LiAgCrO4 in I-4, +3.6% uniaxial strain along [001] by HSE06 → cell length a 5.003 Å, c lattice constant 8.410 Å, ρ_calc 3.642 g/cm3, mean nearest-neighbour distance 1.787 Å, shortest O–X distance (X in the first shell) 1.636 Å, distance from oxygen to the furthest atom in its first coordination sphere 1.636 Å
HgZnS2 in Cm, V_{Hg} center, Wyckoff position 2a at (0, 0, 0), chemical potentials most favourable to the defect by r2SCAN with HSE06 band edges (remark: further charges may be stable) → ΔEf(q = +4) with the Fermi energy at the VBM 0.88 eV, ΔEf(q = +2) with the Fermi energy at the VBM 0.94 eV, ΔEf(q = 0) with the Fermi energy at the VBM 1.82 eV, ΔEf(q = -2) with the Fermi energy at the VBM 3.01 eV
RbAg2BiBr6 in R3 by r2SCAN+rVV10 → magnitude of CQ(Bi) 24.7 MHz, frequency of the uppermost Bi NQR line 4.12 MHz
calcium metatantalate in C2/m by HSE06+BSE → ground-state direct-exciton binding energy 1.061 eV, spectral position of the lowest-energy bright exciton 5.193 eV, real part of the complex refractive index at 589 nm with excitonic effects 2.042
Sn2HfSiO8 in Cmm2 by PBEsol → static εr 15.6
BaPtTeO6 in P312 by AM05 (remark: doubtful) → hole eff. mass (directional harmonic avg.) 3.833 m_e
K2LiTlSb2 in Ibam by r2SCAN+rVV10 → magnitude of CQ(Li) 0.059 MHz, frequency of the uppermost Li NQR line 0.031 MHz, Vzz at the Tl nucleus 8.37 ×10²¹ V/m², EFG asymmetry parameter η at the Tl site 0.02, Vzz at the Sb nucleus -28.8 ×10²¹ V/m², EFG asymmetry parameter η at the Sb site 0.21
Ca2TaMoO6 in P21/c by r2SCAN+U → min. optical phonon freq. 93 cm^-1
YAlSe3 in Cm by r2SCAN+rVV10 → E_hull 34 meV per atom, E_coh 4.80 eV per atom, ρ_calc 4.48 g/cm3
(103)-oriented LaGa2Al2 surface in I4/mmm by r2SCAN → surface energy per unit area 0.82 J/m²
Tl2Cr2GeSe6 in C2/m by r2SCAN+rVV10 → electron effective mass 1.40 m_e
Ti2V3Mo4 in P-3m1 by r2SCAN → lightness (L*) 82, a* -1, CIE b* 2, CIELAB chroma C* 2
Ca2Ir2In in Immm, (001) surface, ending in Ca over Ir2In by r2SCAN → workfunction 2.03 eV
BaMgSn in P63/mmc by HSE06 → calculated Eg (direct) 0.35 eV, calculated band gap including spin-orbit coupling 0.00 eV
Ca11SnSb9 in Iba2 by r2SCAN+rVV10 → partial DOS of Ca 3d states at EF per eV and Ca atom 0.19, partial DOS of Sn 5s states at EF per eV and Sn atom 0.71, partial DOS of Sn 5p states at EF per eV and Sn atom 0.18, partial DOS of Sb 5s states at EF per eV and Sb atom 0.014, partial DOS of Sb 5p states at EF per eV and Sb atom 0.34
TiGeMoO6 in P-31c by r2SCAN+U → mh (∥ ab) 2.2 m_e, hole effective mass along c 4.6 m_e
SrAg5 in F-43m, in the CaAg5 lattice by PBEsol+D3(BJ) → density of states within about 0.2 eV of the Fermi energy 0.490 states/eV per atom
CaPt3P in P4mm by r2SCAN → absorptive part of the interband relative permittivity at 0.5 eV 23, absorptive part of the interband relative permittivity at 0.75 eV 22, absorptive part of the interband relative permittivity at 1 eV 20, absorptive part of the interband relative permittivity at 1.25 eV 25, absorptive part of the interband relative permittivity at 1.5 eV 34, absorptive part of the interband relative permittivity at 2 eV 19
Pt(SeO3)2 in Pa-3 by HSE06 → calculated Eg (direct) 2.73 eV, calculated band gap including spin-orbit coupling 2.81 eV, calculated min. direct gap (incl. SOC) 2.81 eV
Sr2CaPN in P4/mmm by r2SCAN → in-plane (ab) electron effective mass 0.22 m_e, effective electron mass in the c direction 0.49 m_e
Na3VOS3 in Pnma by r2SCAN → Vzz at the V nucleus 1.88 ×10²¹ V/m², EFG asymmetry parameter η at the V site 0.51, magnitude of CQ(V) 2.36 MHz, frequency of the uppermost V NQR line 0.493 MHz, Vzz at the O nucleus -0.38 ×10²¹ V/m², EFG asymmetry parameter η at the O site 0.54
Ba2HfSe4 in I4/mmm, (100) surface, 12.8 Å film by HSE06 → surface ionization potential (IP) 4.88 eV
Sr2NiAuP2 in P-6m2 by r2SCAN → lightness (L*) 68, a* -7, CIE b* 9, CIELAB chroma C* 11
Ba2Ti4O9F2 in C2/m, Cl on O's site, site 2a at 0 0 0 by r2SCAN with HSE06 band edges (remark: further charges may be stable) → (+1/0) thermodynamic transition level above the valence band edge 3.62 eV, (+1/0) thermodynamic transition level below the conduction band edge 0.49 eV
C14H15NO3 in P21 by r2SCAN+rVV10 → E_hull 213 meV per atom, E_coh 4.92 eV per atom, ρ_calc 1.36 g/cm3
(100)-oriented Pt2Ge3 surface in Pnma, half a layer of Pt termination above Ge, Ge and Pt by r2SCAN → surface energy averaged over both terminations 1.35 J/m², mean direction-averaged surface stress (tensile positive) 0.7 N/m
rhombohedral Pt3Te4(0001)/monoclinic HfO2(10-1) Schottky contact by r2SCAN+rVV10 with HSE06 band edges (remark: this method failed a lab check: a barrier's change between two metals on one substrate) → n-type barrier height 3.20 eV, p-type barrier height 2.46 eV
Na3HgF6 in R3 by r2SCAN → average QTAIM atomic volume of Na 8.2 Å^3, average QTAIM atomic volume of Hg 16.4 Å^3, average QTAIM atomic volume of F 16.8 Å^3
Ca2MgS3 in P-3m1 by PBEsol → minimum optical phonon frequency ω_min at the Γ point (imaginary modes negative) 128.4 cm^-1, average ε∞ 5.376, mean long-wavelength refractive index 2.318, double refraction (ne − no) 0.004
K2Hg3Te2 in C2/m by r2SCAN shifted to the HSE06 gap + SOC → calculated onset–gap separation (E_onset − E_gap) 0.21 eV, direct-transition absorption onset at α = 10 × 10⁴ cm⁻¹ 1.40 eV, direct contribution to the absorption coefficient at 589 nm 28 per μm, ideal PCE at 0.5 μm absorber thickness (direct transitions only) 7.9 %
Ag2CdSiTe4 in C2 by r2SCAN → ρ_calc 5.696 g/cm3, mean nearest-neighbour distance 2.642 Å
PrPdSn in Pnma by r2SCAN → avg. Im ε_inter for λ from 800 to 2500 nm 23